Computed values

Nb2V3Al [R-3m, no. 166]; DFT (r2SCAN); unit cell volume (hexagonal axes): 273.8 Å³; number of formula units Z: 3; volume per atom: 15.21 Å³
B4 magnesium selenide; r2SCAN+rVV10; unit cell volume (4 atoms): 104.1 Å³; volume per atom: 26.03 Å³
1T'-molybdenum ditelluride; HSE06+D3(BJ); cell volume V (12 atoms): 278.6 Å³; volume per atom: 23.22 Å³
cubic BaPbO3 [Pm-3m]; r2SCAN+rVV10; unit cell volume (5 atoms): 79.27 Å³
lead sulfide [F-43m, no. 216]; rev-vdW-DF2; cell volume V (Z = 4): 287.3 Å³
Ba2NiPdO5 [Cmmm, no. 65]; r2SCAN+U; unit cell volume: 256.7 Å³; number of formula units Z: 2; volume per atom: 14.26 Å³
Zr3AlN [Cmcm, no. 63]; DFT (r2SCAN); unit-cell volume: 349.9 Å³; number of atoms in the cell: 20
YCoGa [Pnma, no. 62]; DFT (r2SCAN); unit cell volume (12 atoms): 218.3 Å³; volume per atom: 18.19 Å³
Al2Cu [I4/mmm]; SevenNet-l3i5 (machine-learned potential); volume of the conventional unit cell: 86.95 Å³; number of atoms in the cell: 6; volume per atom: 14.49 Å³
Be4Te3O [P-43m, no. 215]; DFT-PBEsol; cell volume V: 138.1 Å³; number of atoms in the cell: 8; volume per atom: 17.27 Å³
Hg2ScIn3Sn2S12 [C2/m, no. 12]; r2SCAN+rVV10; unit-cell volume: 1861 Å³; number of atoms in the cell: 80
Y8Ir3Pd21 [Fm-3m, no. 225]; DFT (r2SCAN); unit cell volume: 4372 Å³; number of atoms in the cell: 256